{"compound": "orthorhombic MnFe5", "space_group": "Amm2", "method": "r²SCAN", "electronic DOS at the Fermi energy [per eV per atom]": 0.71}